Crystal; Method; Remark; Result
InxGa1−xAs (x = 0.625)/InxGa1−xP (x = 0.75) heterojunction, strained to In0.75Ga0.25P (001); HSE06 + spin-orbit coupling; -; "electron barrier from the first layer into the second 0.415 eV; hole barrier from the first layer into the second 0.582 eV; calculated first layer's gap 0.571 eV; calculated second layer's gap 1.57 eV"
LaScO3/Sr0.5Pb0.5Sn0.5Ti0.5O3 heterojunction, strained to PbTiO3 (001); a dielectric-dependent hybrid + spin-orbit coupling; this method failed a lab check: barrier for electrons; electron barrier from the first layer into the second -1.747 eV
AlxGa1−xAs (x = 0.5625)/In0.1875Ga0.8125P0.6875Sb0.3125 heterojunction, strained to GaAs (001); HSE06 + spin-orbit coupling; -; "electron barrier from the first layer into the second -0.0190 eV; hole barrier from the first layer into the second -0.577 eV; calculated first layer's gap 1.96 eV; calculated second layer's gap 1.36 eV"
GaAs/In0.25Ga0.75As0.625P0.375 heterojunction, strained to GaAs (001); HSE06 + spin-orbit coupling; -; "electron barrier from the first layer into the second -0.0282 eV; hole barrier from the first layer into the second 0.104 eV; calculated first layer's gap 1.30 eV; calculated second layer's gap 1.38 eV"
InxGa1−xAs (x = 0.5625)/In0.5Al0.0625Ga0.4375As0.5625Sb0.4375 heterojunction, strained to InP (001); HSE06 + spin-orbit coupling; -; "electron barrier from the first layer into the second 0.325 eV; hole barrier from the first layer into the second -0.473 eV; calculated first layer's gap 0.601 eV; calculated second layer's gap 0.453 eV"
GaAs/ZnS1−xTex (x = 0.375) heterojunction, strained to GaAs (110); HSE06 + spin-orbit coupling; this method failed a lab check: barrier for electrons; electron barrier from the first layer into the second 0.154 eV
Zn0.125Mg0.875S0.125Se0.875/Zn0.875Cd0.125S0.0625Se0.9375 on GaAs(001); HSE06 + spin-orbit coupling; -; "electron barrier from the first layer into the second -0.397 eV; hole barrier from the first layer into the second -0.758 eV; calculated first layer's gap 3.329 eV; calculated second layer's gap 2.173 eV"
GaSb/In0.3125Ga0.6875As0.625Sb0.375 heterojunction, strained to GaSb (001); HSE06 + spin-orbit coupling; -; "electron barrier from the first layer into the second -0.587 eV; hole barrier from the first layer into the second 0.171 eV; calculated first layer's gap 0.589 eV; calculated second layer's gap 0.174 eV"
InP/In0.625Al0.375As0.8125P0.1875 heterojunction, strained to InP (001); HSE06 + spin-orbit coupling; -; "electron barrier from the first layer into the second 0.123 eV; hole barrier from the first layer into the second -0.181 eV; calculated first layer's gap 1.384 eV; calculated second layer's gap 1.326 eV"
PbTiO3/NaSbO3 heterojunction, strained to CaTiO3 (001); a dielectric-dependent hybrid + spin-orbit coupling; this method failed a lab check: barrier for electrons; electron barrier from the first layer into the second -0.649 eV
ZnxCd1−xSe (x = 0.875)/Hg0.0625Mg0.9375S0.8125Se0.1875 heterojunction, strained to GaAs (001); HSE06 + spin-orbit coupling; -; "electron barrier from the first layer into the second 0.296 eV; hole barrier from the first layer into the second 1.115 eV; calculated first layer's gap 2.139 eV; calculated second layer's gap 3.550 eV"
ZnSe/Zn0.0625Mg0.9375S on ZnSe(001); HSE06 + spin-orbit coupling; -; "electron barrier from the first layer into the second 0.503 eV; hole barrier from the first layer into the second 1.559 eV; calculated first layer's gap 2.323 eV; calculated second layer's gap 4.385 eV"